First-principles data

formula, symmetry, functional, remark, result
cubic perovskite KPaO3, -, r²SCAN, -, volume of the unit cell 82.70 Å³; number of atoms in the cell 5
HfTaN2, No. 187, GGA-PBEsol, -, volume of the unit cell 43.40 Å³; number of atoms in the cell 4; volume per atom 10.85 Å³
InPO2, No. 166, HSE, -, volume of the unit cell (hexagonal axes) 164.2 Å³; number of atoms in the cell 12
AlCoNiAg, No. 47, HSE03, doubtful: it relaxed to a cell whose proportions differ from the given one's by over 8%, volume of the unit cell 54.33 Å³; number of atoms in the cell 4
SbTeBr, No. 156, rVV10, -, volume of the unit cell (3 atoms) 101.7 Å³
PtNi3Ge4, Pmc21, DFT-LDA, -, volume of the unit cell (Z = 2) 217.2 Å³
CaPtGa2O5, No. 12, r²SCAN, -, volume of the unit cell 411.8 Å³; number of formula units Z 4
Gd2CO, I41/amd, GGA-PBE, -, volume of the unit cell 256.2 Å³; number of formula units Z 4